Computed values

1. LaSc₆Y (P6̄m2): DFT (r2SCAN) field gradient Vzz (La) 2.26 ×10²¹ V/m², field gradient's asymmetry (La) 0.00, quadrupole coupling size (La) 11.2 MHz, highest NQR line (La) 2.41 MHz, field gradient Vzz (Y) 2.37 ×10²¹ V/m², field gradient's asymmetry (Y) 0.00
2. MoNi15Zn4 (P4/mmm): DFT (r2SCAN) field gradient Vzz (Mo) 2.45 ×10²¹ V/m², field gradient's asymmetry (Mo) 0.00, quadrupole coupling size (Mo) 1.30 MHz, highest NQR line (Mo) 0.390 MHz
3. AgAuLa₂Rh (P2₁/m): DFT (r2SCAN) field gradient Vzz (Rh) -13.3 ×10²¹ V/m², field gradient's asymmetry (Rh) 0.91, field gradient Vzz (Ag) -3.76 ×10²¹ V/m², field gradient's asymmetry (Ag) 0.07
4. CaRh₂Sc (P4/mmm): DFT (r2SCAN) field gradient Vzz (Ca) -1.55 ×10²¹ V/m², field gradient's asymmetry (Ca) 0.00, quadrupole coupling size (Ca) 1.53 MHz, highest NQR line (Ca) 0.329 MHz, field gradient Vzz (Sc) 0.88 ×10²¹ V/m², field gradient's asymmetry (Sc) 0.00
5. Y2Sc2Ga2O (I4/mmm): DFT (r2SCAN) field gradient Vzz (Ga) -0.83 ×10²¹ V/m², field gradient's asymmetry (Ga) 0.00, quadrupole coupling size (Ga) 3.42 MHz, highest NQR line (Ga) 1.71 MHz, field gradient Vzz (O) 2.51 ×10²¹ V/m², field gradient's asymmetry (O) 0.00
6. BaNNbO₂ (P4/mmm): DFT (r2SCAN) field gradient Vzz (Ba) 7.50 ×10²¹ V/m², field gradient's asymmetry (Ba) 0.00, quadrupole coupling size (Ba) 42.8 MHz, highest NQR line (Ba) 21.4 MHz, field gradient Vzz (Nb) -19.2 ×10²¹ V/m², field gradient's asymmetry (Nb) 0.00
7. Ag₂CdS₃SeSn (Cm): r2SCAN+rVV10 field gradient Vzz (Ag) -4.45 ×10²¹ V/m², field gradient's asymmetry (Ag) 0.96, field gradient Vzz (Cd) 3.89 ×10²¹ V/m², field gradient's asymmetry (Cd) 0.26, field gradient Vzz (Sn) -0.69 ×10²¹ V/m², field gradient's asymmetry (Sn) 0.39
8. Br₈K₃Tl₅ (R3̄m): r2SCAN+rVV10 field gradient Vzz (K) -0.054 ×10²¹ V/m², field gradient's asymmetry (K) 0.02, quadrupole coupling size (K) 0.079 MHz, highest NQR line (K) 0.040 MHz
9. Ti2PdN (R3m): DFT (r2SCAN) field gradient Vzz (N) 0.07 ×10²¹ V/m², field gradient's asymmetry (N) 0.00, quadrupole coupling size (N) 0.033 MHz, highest NQR line (N) 0.025 MHz
10. Mn₂O₆Ti (C2/m): r2SCAN+U+rVV10 field gradient Vzz (Mn) 1.84 ×10²¹ V/m², field gradient's asymmetry (Mn) 0.24, quadrupole coupling size (Mn) 14.7 MHz, highest NQR line (Mn) 4.36 MHz, field gradient Vzz (Ti) 5.89 ×10²¹ V/m², field gradient's asymmetry (Ti) 0.13
11. AgGaGeSe4 (I-4): r2SCAN+rVV10 field gradient Vzz (Ag) 3.29 ×10²¹ V/m², field gradient's asymmetry (Ag) 0.00, field gradient Vzz (Ga) -0.41 ×10²¹ V/m², field gradient's asymmetry (Ga) 0.00, quadrupole coupling size (Ga) 1.71 MHz, highest NQR line (Ga) 0.855 MHz
12. LaN₃W (Pmc2₁): DFT (r2SCAN) field gradient Vzz (La) 10.9 ×10²¹ V/m², field gradient's asymmetry (La) 0.03, quadrupole coupling size (La) 54.2 MHz, highest NQR line (La) 11.6 MHz, field gradient Vzz (W) 13.5 ×10²¹ V/m², field gradient's asymmetry (W) 0.44